Ti3AlC2 (312 MAX phase, P63/mmc, Z = 2) by measurement -> unit cell volume 152.1 Å³